NaPtPS4 [I4/mcm]; PBEsol; cell volume V (28 atoms) 647.1 Å³; volume per atom 23.11 Å³
InGa₃P₄ [#6]; WC; cell volume V 174.4 Å³; number of formula units Z 1
InAsO₄ [#88]; MACE-MPA-0 (machine-learned potential); cell volume V 272.5 Å³; number of atoms in the cell 24
Cu₂HgBr₄ [#121]; r²SCAN+rVV10; cell volume V 368.8 Å³; number of formula units Z 2
SnGeS₄ [#82]; PET-OMAD-S (machine-learned potential); cell volume V 306.3 Å³; number of atoms in the cell 12; volume per atom 25.52 Å³
Ga₇AlN₂Sb₆ [#160]; r²SCAN; cell volume V (hexagonal axes) 1173 Å³; number of formula units Z 3; volume per atom 24.45 Å³
Al₃As₂P [#36]; r²SCAN+D3(BJ)-ATM; cell volume V (24 atoms) 524.2 Å³
TiSi₃ [#63]; r²SCAN; cell volume V 2466 Å³; number of formula units Z 40
TaNbSe8 [P422]; PBEsol; cell volume V (10 atoms) 219.7 Å³
Ca₃Ir₂Ge₄ [#12]; PBEsol; cell volume V 363.2 Å³; number of formula units Z 2
K [Fm-3m]; r²SCAN+rVV10; cell volume V (4 atoms) 299.4 Å³
hcp Hf; HSE06+D3; cell volume V (2 atoms) 43.46 Å³
Sc2Se3 [P-31m]; r²SCAN+rVV10; cell volume V 239.7 Å³; number of formula units Z 2
LiNb₂O₄ [#58]; r²SCAN; cell volume V (Z = 2) 156.7 Å³; volume per atom 11.19 Å³
rutile-type PdF₂; PET-OMat-S (machine-learned potential); cell volume V 86.23 Å³; number of atoms in the cell 6
RbCd₂Zn₂Sb₃ [#166]; r²SCAN+rVV10; cell volume V (hexagonal axes, Z = 3) 712.6 Å³